yttrium ruthenium telluride (Y5Ru2Te2) (Cmce) / r²SCAN+rVV10 / absorption of a small sphere in water (400 to 700 nm): 14 μm²/μm³ / absorption of a small sphere in water (700 to 1350 nm): 6.5 μm²/μm³
manganese monoboride (MnB) (I4_1/amd) / PET-OMat-S (machine-learned potential) / bulk modulus: 243 GPa
CdHCl3 (P2_1/m) / r²SCAN+rVV10 / electron density of states mass: 0.43 m_e / effective density of conduction states at 300 K: 7.1e+18 per cm³ / distance to the next conduction band: 0.59 eV / hole mass: 1.8 m_e / hole density of states mass: 3.0 m_e / effective density of valence states at 300 K: 1.3e+20 per cm³
germanium disulfide (GeS2) (I-42d), Co atom occupying a Ge lattice site (Co(Ge)) / HSE / transition level above valence band (-2/-3): 3.46 eV / transition level below conduction band (-2/-3): 0.24 eV
hexagonal PtSn(10-10) deposited on rhombohedral AlF3(11-20) / r²SCAN+rVV10 / shortest distance across: 2.78 Å / interface dipole: 0.0144 eV
cesium strontium nickel germanide (Cs2SrNi4Ge4) (I4/mmm) / r²SCAN+rVV10 / energy of formation: -0.32 eV/atom
zirconium titanium nitride (ZrTi3N4) (Pm-3m) / r²SCAN / strongest Raman line efficiency: 0 ×10⁻⁹ per cm per sr / total Raman efficiency: 0 ×10⁻⁹ per cm per sr
lanthanum aluminum silicide (La3Al4Si2) (C2/m) / r²SCAN / mean Bader charge (La): 1.35 e / mean Bader charge (Si): -2.36 e
RbLiPu2Se4 (Cmcm) / r²SCAN+rVV10 / electron density of states mass: 9.9 m_e / effective density of conduction states at 300 K: 7.8e+20 per cm³ / distance to the next conduction band of its spin: 0.00 eV / hole mass: 3.9 m_e / hole density of states mass: 3.5 m_e / effective density of valence states at 300 K: 1.6e+20 per cm³
tantalum vanadium selenide (Ta3V3Se4) (Amm2) / rVV10 / volume: 18.7 Å³/atom
lanthanum yttrium selenide (LaY3Se6) (P2_1/m) / r²SCAN+rVV10 / highest phonon frequency: 255 cm-1 / highest longitudinal phonon frequency at gamma: 255 cm-1 / mean phonon frequency: 136 cm-1 / Debye temperature of the mean phonon frequency: 261 K / widest phonon gap: 0 cm-1 / zero point energy: 25.3 meV/atom
potassium platinum indium oxide (K3PtIn3O8) (R-3m) / r²SCAN / mean electron mass: 0.91 m_e
gallium aluminum nitride (GaAl2N3) (Cc), missing Ga atom (v(Ga)), Δμ at the growth limit of lowest defect ΔHf / r²SCAN with HSE06 band edges / formation energy with Fermi level in mid gap: 7.29 eV
K0.5Na0.5NbO3/La0.5Y0.5LuO3 on SrSnO3(001) / a dielectric-dependent hybrid + SOC / hole barrier from the first layer into the second: -0.222 eV / theoretical first layer's gap: 2.87 eV / theoretical second layer's gap: 6.43 eV
monoclinic ScOF (P21/c), (001) surface, ending in O over F, from the bulk band edges / r²SCAN / surface ionization energy: 8.05 eV
SnP2Se3S3 (R3) / r²SCAN+rVV10 / vibrational free energy (50 K): 41 meV/atom / vibrational free energy (100 K): 37 meV/atom / vibrational free energy (200 K): 19 meV/atom / vibrational free energy (600 K): -134 meV/atom / vibrational free energy (1000 K): -358 meV/atom
vanadium nickel phosphide (VNi2P2) (P-3m1) / r²SCAN / permittivity at 633 nm (ε1): 0.67 / permittivity at 633 nm (ε2): 18
C9H24Al2N2 (P2/c) / r²SCAN+rVV10 / hole mass (along c): 11 m_e / hole mass (along b): 14 m_e
Ni5Ga2Si (I4/mmm) / r²SCAN+rVV10 / density of states within about 0.2 eV of the Fermi level: 0.461 states/eV per atom
tetragonal AlGaAs2(112) [zincblende (110)] deposited on tetragonal Si3Ge(112) [diamond structure (110)] / r²SCAN+rVV10 / work of separation: 2.47 J/m² / shortest distance across: 2.37 Å / interface dipole: -0.30 eV
barium hexathiohypodiphosphate (Ba2P2S6) (P2_1/c), electrons / r²SCAN + SOC / highest power factor over relaxation time (300 K): 17 ×10¹⁰ W/(m K² s) / highest power factor over relaxation time (600 K): 24 ×10¹⁰ W/(m K² s) / highest power factor over relaxation time (900 K): 27 ×10¹⁰ W/(m K² s)
V3SiC (Pnma) / HSE / theoretical band gap: 0.00 eV
Cu2HgSnTeS3 (Cm), temperature: 300 K / r²SCAN / lattice thermal conductivity: 1.5 W/(m K) / isotopically pure lattice thermal conductivity: 1.5 W/(m K) / lattice thermal conductivity in 100 nm grains: 0.95 W/(m K) / lattice thermal diffusivity: 0.87 mm²/s / isochoric heat capacity: 1.67 MJ/(m³ K) / heat capacity weighted anharmonic linewidth percent of frequency: 3.7
zinc-blende GeSi (F-43m), Zn on Si's site / r²SCAN with HSE06 band edges (remark: further charges may be stable) / unpaired electrons (charge 0): 0.00 / unpaired electrons (charge -1): 1 / unpaired electrons (charge -2): 0.00